hexagonal tungstia (space group P6/mmm, No. 191) by DFT (PBEsol) => conventional cell volume 178.0 Å³, number of atoms in the cell 12
Au1 In4 Sb5 (space group I-4, No. 82) by DFT (PBEsol) => conventional cell volume 667.9 Å³, number of formula units Z 2
Ba1 Li1 Sn3 (space group I4mm, No. 107) by r2SCAN meta-GGA => conventional cell volume 288.2 Å³, number of formula units Z 2
Cd1 Cu2 Mg1 O4 (space group Pm, No. 6) by DFT (PBEsol) => conventional cell volume 98.49 Å³, number of atoms in the cell 8
Co1 Mn1 (space group Pm-3m, No. 221) by r2SCAN meta-GGA => conventional cell volume 23.04 Å³, number of atoms in the cell 2
O4 Pt1 Se1 (space group Cmcm, No. 63) by PBEsol+U => conventional cell volume 281.0 Å³, number of atoms in the cell 24, volume per atom 11.71 Å³
Hf3 V1 (space group Cmcm, No. 63) by r2SCAN meta-GGA => conventional cell volume 330.2 Å³, number of formula units Z 4
I1 Ta2 (space group C2/m, No. 12) by DFT (PBEsol) => conventional cell volume 122.6 Å³, number of atoms in the cell 6